Simulation summary

DFT (r2SCAN) run on Ba2PbO3 (No. 2) finished: O 2p orbital occupancy per atom = 5.2, normalized first moment of the occupied O 2p projected density of states about the VBM = -1.35 eV
hybrid DFT (HSE06) run on CsZn2(BO3)Cl2 (R32) finished: calculated direct gap Eg^dir = 6.00 eV, calculated band-gap energy (incl. SOC) = 5.63 eV
DFT (r2SCAN) run on Na5Nb2F13 (No. 12) finished: E above hull = 1 meV/atom, atomization energy per atom = 4.68 eV atom⁻¹, ρ = 3.51 g cm⁻³
DFT (r2SCAN) run on Sr2Mg12Zn7 (No. 174) finished: average volume of strontium atoms by Bader partitioning = 21.3 Å^3, average volume of magnesium atoms by Bader partitioning = 9.3 Å^3, average volume of zinc atoms by Bader partitioning = 43.9 Å^3
DFT (r2SCAN) run on Li2CrHfS4 (No. 10) finished: main component Vzz of the EFG tensor at Cr = -3.43 ×10²¹ V/m², η of the EFG at Cr = 0.14, absolute value of eQV_zz/h at the chromium nucleus = 12.4 MHz, maximum chromium nuclear quadrupole resonance (NQR) frequency = 6.24 MHz, main component Vzz of the EFG tensor at Hf = -3.19 ×10²¹ V/m², η of the EFG at Hf = 0.46
r²SCAN+rVV10 run on Al2AmBr8 (No. 13) finished: unsigned on-site spin magnetic moment (Am, w/ SOC) = 6.55 μ_B, total ms (with SOC) = 6.87 μB per formula unit
DFT (r2SCAN) run on Cs2HgZnF6 (No. 225) finished: Cs 5p orbital occupancy per atom = 6.0, normalized first moment of the occupied Cs 5p projected density of states about the VBM = -5.34 eV, Hg 5d orbital occupancy per atom = 9.9, normalized first moment of the occupied Hg 5d projected density of states about the VBM = -4.34 eV, Zn 3d orbital occupancy per atom = 9.9, normalized first moment of the occupied Zn 3d projected density of states about the VBM = -3.40 eV
r²SCAN with HSE06 band edges run on Zn2SnO4 (P4122), interstitial Sn finished: number of unpaired electrons in the +4 charge state = 0.00, number of unpaired electrons in the +3 charge state = 1, number of unpaired electrons in the +2 charge state = 0.00
DFT (r2SCAN) run on rubidium auride (No. 221) finished: electron DOS mass mde = 0.68 m0, effective density of states in the conduction band at 300 K = 1.4e+19 per cm³, ΔE to next CB = 4.33 eV, effective mass of a hole (m*h) = 0.20 m0, hole DOS mass mdh = 0.19 m0, effective density of states for holes at T = 300 K = 2.1e+18 per cm³
r²SCAN+rVV10 run on potassium chloropalladite (No. 123) finished: elastic tensor component C11 = 36.6 GPa, elastic tensor component C12 = 6.5 GPa, elastic tensor component C13 = 9.9 GPa, elastic tensor component C33 = 28.7 GPa, elastic tensor component C44 = 9.8 GPa, elastic tensor component C66 = 7.8 GPa
DFT (r2SCAN) run on dimagnesium plumbide (No. 62) finished: Pb 6s PDOS at EF (states/eV/Pb atom) = 0.013, Pb 6p PDOS at EF (states/eV/Pb atom) = 0.40
DFT (r2SCAN) run on Cs2NaGaF6 (No. 166) finished: compression modulus = 40 GPa
hybrid DFT (HSE06) run on MgHgSe2 (No. 31) finished: calculated direct gap Eg^dir = 1.35 eV, calculated band-gap energy (incl. SOC) = 1.29 eV
DFT (r2SCAN) run on Y2Co3Ga (No. 194) finished: average volume per atom = 16.6 Å3/atom
DFT (PBEsol) run on tetragonal magnesium difluoride, biaxially strained by -1% in the (001) plane finished: calculated VBM–CBM gap = 6.98 eV; vs measured: unstrained MgF2 (P42/mnm): band gap = 12.0 eV
DFT (r2SCAN) run on ScCoSi (Pnma) finished: net spin moment = 0.00 μB per atom